{"formula": "Sc₂Se", "sg": "P3̄m1, trigonal", "xc": "r2SCAN", "plasma frequency ω_p [eV]": 1.62, "rms Fermi velocity ⟨v_F²⟩^(1/2) [×10⁵ m/s]": 1.74, "interconnect figure of merit ρλ [×10⁻¹⁶ Ω m²]": 35.5, "minimum plasma frequency [eV]": 1.50, "max. plasma freq. [eV]": 1.67, "product of resistivity and electron mean free path along the most favourable axis [×10⁻¹⁶ Ω m²]": 33.0}
{"formula": "BaAuO₂", "sg": "P6₃/mmc, hexagonal", "xc": "r2SCAN", "plasma frequency ω_p [eV]": 1.95, "rms Fermi velocity ⟨v_F²⟩^(1/2) [×10⁵ m/s]": 1.88, "interconnect figure of merit ρλ [×10⁻¹⁶ Ω m²]": 26.9, "minimum plasma frequency [eV]": 1.10, "max. plasma freq. [eV]": 2.99, "product of resistivity and electron mean free path along the most favourable axis [×10⁻¹⁶ Ω m²]": 12.5}
{"formula": "Tb2InGe2", "sg": "P4/mbm", "xc": "r2SCAN", "plasma frequency ω_p [eV]": 3.64, "rms Fermi velocity ⟨v_F²⟩^(1/2) [×10⁵ m/s]": 5.27, "interconnect figure of merit ρλ [×10⁻¹⁶ Ω m²]": 20.3, "minimum plasma frequency [eV]": 3.43, "max. plasma freq. [eV]": 4.02, "product of resistivity and electron mean free path along the most favourable axis [×10⁻¹⁶ Ω m²]": 16.2}
{"formula": "La₄CoAu₃", "sg": "P4/mmm, tetragonal", "xc": "r2SCAN", "plasma frequency ω_p [eV]": 3.88, "rms Fermi velocity ⟨v_F²⟩^(1/2) [×10⁵ m/s]": 4.18, "interconnect figure of merit ρλ [×10⁻¹⁶ Ω m²]": 15.1, "minimum plasma frequency [eV]": 2.71, "max. plasma freq. [eV]": 4.35, "product of resistivity and electron mean free path along the most favourable axis [×10⁻¹⁶ Ω m²]": 12.2}
{"formula": "La₂Ag₅Zn₅", "sg": "Pmmm, orthorhombic", "xc": "r2SCAN", "plasma frequency ω_p [eV]": 4.52, "rms Fermi velocity ⟨v_F²⟩^(1/2) [×10⁵ m/s]": 5.53, "interconnect figure of merit ρλ [×10⁻¹⁶ Ω m²]": 14.4, "minimum plasma frequency [eV]": 4.23, "max. plasma freq. [eV]": 4.97, "product of resistivity and electron mean free path along the most favourable axis [×10⁻¹⁶ Ω m²]": 12.7}
{"formula": "MgZn₄Sn", "sg": "F4̄3m, cubic", "xc": "r2SCAN", "plasma frequency ω_p [eV]": 8.54, "rms Fermi velocity ⟨v_F²⟩^(1/2) [×10⁵ m/s]": 12.0, "interconnect figure of merit ρλ [×10⁻¹⁶ Ω m²]": 8.46}
{"formula": "ScTa2O6", "sg": "P321", "xc": "r2SCAN", "plasma frequency ω_p [eV]": 1.17, "rms Fermi velocity ⟨v_F²⟩^(1/2) [×10⁵ m/s]": 1.37, "interconnect figure of merit ρλ [×10⁻¹⁶ Ω m²]": 57.3, "minimum plasma frequency [eV]": 0.95, "max. plasma freq. [eV]": 1.51, "product of resistivity and electron mean free path along the most favourable axis [×10⁻¹⁶ Ω m²]": 31.1}
{"formula": "Ba₃Zn₄Ga₂", "sg": "C2/m, monoclinic", "xc": "r2SCAN", "plasma frequency ω_p [eV]": 3.07, "rms Fermi velocity ⟨v_F²⟩^(1/2) [×10⁵ m/s]": 3.69, "interconnect figure of merit ρλ [×10⁻¹⁶ Ω m²]": 22.7, "minimum plasma frequency [eV]": 1.74, "max. plasma freq. [eV]": 3.64, "product of resistivity and electron mean free path along the most favourable axis [×10⁻¹⁶ Ω m²]": 15.8}
{"formula": "TaNiRhIr", "sg": "Pmmm, orthorhombic", "xc": "r2SCAN", "plasma frequency ω_p [eV]": 4.08, "rms Fermi velocity ⟨v_F²⟩^(1/2) [×10⁵ m/s]": 4.98, "interconnect figure of merit ρλ [×10⁻¹⁶ Ω m²]": 16.1, "minimum plasma frequency [eV]": 3.50, "max. plasma freq. [eV]": 4.46, "product of resistivity and electron mean free path along the most favourable axis [×10⁻¹⁶ Ω m²]": 13.9}
{"formula": "Au₂AgGe", "sg": "P4/mmm, tetragonal", "xc": "r2SCAN", "plasma frequency ω_p [eV]": 6.74, "rms Fermi velocity ⟨v_F²⟩^(1/2) [×10⁵ m/s]": 10.4, "interconnect figure of merit ρλ [×10⁻¹⁶ Ω m²]": 11.7, "minimum plasma frequency [eV]": 6.54, "max. plasma freq. [eV]": 7.11, "product of resistivity and electron mean free path along the most favourable axis [×10⁻¹⁶ Ω m²]": 9.88}
{"formula": "La3ZnGa", "sg": "Cmcm", "xc": "r2SCAN", "plasma frequency ω_p [eV]": 2.94, "rms Fermi velocity ⟨v_F²⟩^(1/2) [×10⁵ m/s]": 3.78, "interconnect figure of merit ρλ [×10⁻¹⁶ Ω m²]": 23.0, "minimum plasma frequency [eV]": 1.93, "max. plasma freq. [eV]": 3.54, "product of resistivity and electron mean free path along the most favourable axis [×10⁻¹⁶ Ω m²]": 16.5}
{"formula": "Y₂Ru₃Si", "sg": "P6₃/mmc, hexagonal", "xc": "r2SCAN", "plasma frequency ω_p [eV]": 3.10, "rms Fermi velocity ⟨v_F²⟩^(1/2) [×10⁵ m/s]": 3.26, "interconnect figure of merit ρλ [×10⁻¹⁶ Ω m²]": 17.7, "minimum plasma frequency [eV]": 3.09, "max. plasma freq. [eV]": 3.13, "product of resistivity and electron mean free path along the most favourable axis [×10⁻¹⁶ Ω m²]": 16.8}
{"formula": "Ba₃Ag₂In₄", "sg": "C2/m, monoclinic", "xc": "r2SCAN", "plasma frequency ω_p [eV]": 2.72, "rms Fermi velocity ⟨v_F²⟩^(1/2) [×10⁵ m/s]": 3.53, "interconnect figure of merit ρλ [×10⁻¹⁶ Ω m²]": 27.1, "minimum plasma frequency [eV]": 2.11, "max. plasma freq. [eV]": 3.38, "product of resistivity and electron mean free path along the most favourable axis [×10⁻¹⁶ Ω m²]": 18.9}
{"formula": "ScNb₃Fe₈", "sg": "R3m, rhombohedral", "xc": "r2SCAN", "plasma frequency ω_p [eV]": 2.93, "rms Fermi velocity ⟨v_F²⟩^(1/2) [×10⁵ m/s]": 2.36, "interconnect figure of merit ρλ [×10⁻¹⁶ Ω m²]": 15.5, "minimum plasma frequency [eV]": 2.67, "max. plasma freq. [eV]": 3.04, "product of resistivity and electron mean free path along the most favourable axis [×10⁻¹⁶ Ω m²]": 14.3}
{"formula": "BaAg₆In₄", "sg": "P6̄, hexagonal", "xc": "r2SCAN", "plasma frequency ω_p [eV]": 5.08, "rms Fermi velocity ⟨v_F²⟩^(1/2) [×10⁵ m/s]": 7.02, "interconnect figure of merit ρλ [×10⁻¹⁶ Ω m²]": 14.6, "minimum plasma frequency [eV]": 4.74, "max. plasma freq. [eV]": 5.69, "product of resistivity and electron mean free path along the most favourable axis [×10⁻¹⁶ Ω m²]": 12.5}
{"formula": "La₂Rh₃CuAs₄", "sg": "P4̄m2, tetragonal", "xc": "r2SCAN", "plasma frequency ω_p [eV]": 3.78, "rms Fermi velocity ⟨v_F²⟩^(1/2) [×10⁵ m/s]": 4.92, "interconnect figure of merit ρλ [×10⁻¹⁶ Ω m²]": 17.9, "minimum plasma frequency [eV]": 2.07, "max. plasma freq. [eV]": 4.39, "product of resistivity and electron mean free path along the most favourable axis [×10⁻¹⁶ Ω m²]": 13.4}